Task: estimate the HSE06 hybrid DFT result for HgTi(AsO4)2 (space group C2/m).
Answer: calculated band-gap energy 4.13 eV

Task: estimate the r2SCAN meta-GGA result for the (011) surface of BaGeO3 (space group P212121) (ending in BaO over O, from the bulk band edges).
Answer: surface ionisation energy 5.52 eV

Q: What does DFT-LDA give for copper(II) metasilicate (space group Pmma) (remark: not the ground state; doubtful: it includes the strain energy of another functional's geometry)?
A: The heat of formation is -2.11 eV/atom.

Q: What does HSE06 hybrid DFT give for a sheet of Sn2NiF6 (space group P-3) (2 layers)?
A: The surface ionisation energy is 7.57 eV.

Task: estimate the DFT (PBEsol) result for MnZn3N (space group P4/mmm).
Answer: volume per atom 12.7 Å³ per atom

Task: estimate the r2SCAN meta-GGA result for Mg14TiCu (space group P-6m2).
Answer: Fermi-level density of states 0.40 per eV per atom

Task: estimate the EAM (force field) result for Ti3Pb (space group Cmcm).
Answer: frequency of the lowest Γ-point optical mode (negative values denote imaginary frequencies) 49.35 1/cm

Task: estimate the r2SCAN meta-GGA result for CaMg2Cu2Ge2 (space group R-3m).
Answer: ωp 3.77 eV, root-mean-square Fermi velocity 7.04 ×10⁵ m/s, ρλ 24.7 ×10⁻¹⁶ Ω m², minimum plasma frequency 3.04 eV, largest principal plasma frequency 4.08 eV and figure of merit ρλ along the optimal transport axis 21.5 ×10⁻¹⁶ Ω m²

Q: What does PET-OMAD-S (machine-learned potential) give for SnSi5 (space group I-4m2)?
A: The frequency of the lowest Γ-point optical mode (negative values denote imaginary frequencies) is 75.59 1/cm, the orientation-averaged phonon thermal conductivity at 300 K is 29.26 W/m·K, the 300 K lattice thermal conductivity (LTC) transverse to the c axis is 34.55 W/m·K, the κph ∥ c at 300 K is 18.69 W/m·K and the Tr(κL)/3 at 300 K with zero isotopic mass variance is 31.24 W/m·K.

Task: estimate the r2SCAN meta-GGA result for Cd3ZnO4 (space group P-43m).
Answer: highest-frequency O NQR line 0.290 MHz

Task: estimate the PBE0 result for dimagnesium silicate (space group Cmc21) (at a pressure of 10 GPa).
Answer: calculated Eg^dir 8.091 eV
Experimentally, Mg2SiO4 (forsterite, Pnma) at ambient pressure has a band gap of 7.8 eV.

Task: estimate the r2SCAN meta-GGA result for the (001) surface of Ga2GeS (space group I-42d) (terminated by a half layer of Ga over GeS).
Answer: unoccupied surface-state depth (Ec − Ess) 0.15 eV and direction-averaged surface stress (tensile positive) 0.2 N/m